{"formula": "Co5Ir", "sg": "P4/mmm", "xc": "DFT (LDA)", "remark": "doubtful", "MAE (positive for easy axis) [meV/atom]": -0.299, "Ku [MJ/m³]": -4.322}
{"formula": "CoPd", "sg": "No. 51", "case": "-1.5% biaxial strain parallel to (001)", "xc": "DFT (PBEsol)", "remark": "doubtful", "MAE (positive for easy axis) [meV/atom]": 0.026, "Ku [MJ/m³]": 0.328}
{"formula": "RuIrCo", "sg": "No. 156", "case": "external pressure of 4 GPa", "xc": "DFT (PBEsol)", "remark": "doubtful", "MAE (positive for easy axis) [meV/atom]": 0.203, "Ku [MJ/m³]": 2.585}